Hf3Sn (space group Fm-3m, cubic) was studied in PW91, where its unit-cell volume equals 346.5 Å³ and its number of formula units Z equals 4.
HfWO5 (space group Amm2, orthorhombic) was studied in PBEsol, where its unit cell volume (Z = 2) equals 196.6 Å³.
Na2LiGdBr6 (space group R3) was studied in r2SCAN+rVV10, where its volume of the unit cell (hexagonal axes, 30 atoms) equals 860.7 Å³.
thallium carbonate (space group C2/m, monoclinic) was studied in r2SCAN+rVV10, where its conventional cell volume equals 409.7 Å³ and its number of atoms in the cell equals 24.